DFT results

Li1 O5 P1 V1 (C2/m, #12) was studied in DFT (PBEsol) (remark: another spin order may be lower), where its magnetic moment per formula unit equals 1.00 μB.